Calculations on CuLi7 (Fm-3m) with r2SCAN meta-GGA yield a unit cell volume of 538.5 Å³, a number of atoms in the cell of 32 and a volume per atom of 16.83 Å³. With r2SCAN meta-GGA, we obtain for CuSb2Zn (Amm2) a cell volume of 177.4 Å³ and a number of formula units Z of 2. Calculations on LaOsSc (P4/nmm) with DFT (PBEsol) yield a unit-cell volume of 135.2 Å³ and a number of formula units Z of 2. Calculations on MgSi62Tc (R3m) with r2SCAN meta-GGA yield a unit cell volume (hexagonal axes) of 3830 Å³ and a number of atoms in the cell of 192. Calculations on CoMnO4Si (Pnma) with r2SCAN+U yield a cell volume (28 atoms) of 312.5 Å³. Calculations on Er4MnSb2 (I4/m) with DFT (PBE) yield a cell volume V (28 atoms) of 758.5 Å³ and a volume per atom of 27.09 Å³. Calculations on BCY10 (C2/m) with HSE06 hybrid DFT yield a unit cell volume of 703.0 Å³, a number of formula units Z of 2 and a volume per atom of 29.29 Å³. With PET-OMat-S+D3(BJ) (machine-learned potential), we obtain for AlGaNP (P3m1) a unit-cell volume of 61.91 Å³, a number of formula units Z of 1 and a volume per atom of 15.48 Å³. Calculations on LaScZn6 (P4/mmm) with WC yield a unit-cell volume of 134.5 Å³ and a number of formula units Z of 1. Calculations on YSc2Cu3 (P4/mmm) with r2SCAN meta-GGA yield a volume of the unit cell (Z = 1) of 108.8 Å³ and a volume per atom of 18.14 Å³. Calculations on BaO8Pt4 (R-3m) with r2SCAN meta-GGA yield a unit cell volume (hexagonal axes) of 631.1 Å³, a number of atoms in the cell of 39 and a volume per atom of 16.18 Å³. Calculations on ZrHfC2 (P-6m2) with DFT (PBEsol) yield a volume of the unit cell of 49.76 Å³, a number of atoms in the cell of 4 and a volume per atom of 12.44 Å³. Calculations on Hf2InN (P63/mmc) with AM05 yield a conventional cell volume of 130.5 Å³ and a number of atoms in the cell of 8. Calculations on BeNa2O4Si (I-4) with r2SCAN meta-GGA yield a cell volume V (Z = 2) of 168.0 Å³. Calculations on CuHf3ScTe2Zr2 (P3_121) with r2SCAN+rVV10 yield a unit cell volume (27 atoms) of 565.1 Å³. Calculations on B2 BrTl with r2SCAN+rVV10 yield a volume of the unit cell of 61.46 Å³ and a number of formula units Z of 1.